Calculated properties

## Y2CoTi2N5 in Cm
r2SCAN results
calculated density: 5.96 g/cm3
decomposition energy (negative if stable): 55 meV/atom
cohesive energy: 6.17 eV/atom
total DOS at the Fermi energy: 0.09 per eV per atom

## Sc<sub>2</sub>Cu<sub>2</sub>Sr<sub>3</sub>O<sub>5</sub>S<sub>2</sub> in No. 139
r2SCAN+rVV10 results
calculated density: 4.89 g/cm3
cohesive energy: 5.77 eV/atom

## amorphous In78Zn13Sn9 oxide
r2SCAN+rVV10 results
remark: a learned potential made the glass
mass density (ρ): 6.78 g/cm3

## SrGeSe<sub>2</sub> in No. 9
r2SCAN+rVV10 results
calculated density: 4.61 g/cm3
decomposition energy (negative if stable): 58 meV/atom
cohesive energy: 4.13 eV/atom

## Ba6Zn2Ga in Fmmm
optB86b-vdW results
calculated density: 4.61 g/cm3
decomposition energy (negative if stable): -9 meV/atom
total DOS at the Fermi energy: 0.92 per eV per atom

## Cu2CdSiSe4 in Pc
r2SCAN+rVV10 results
calculated density: 5.46 g/cm3
decomposition energy (negative if stable): 11 meV/atom
cohesive energy: 3.59 eV/atom

## CdAgRhSi in No. 216
r2SCAN results
calculated density: 9.26 g/cm3
decomposition energy (negative if stable): 493 meV/atom
cohesive energy: 3.48 eV/atom
total DOS at the Fermi energy: 0.51 per eV per atom

## a-Hf<sub>19</sub>Si<sub>8.5</sub>Al<sub>3.9</sub>Mg<sub>3.9</sub>O<sub>64.7</sub>
r2SCAN+rVV10 results
remark: a learned potential made the glass
mass density (ρ): 6.54 g/cm3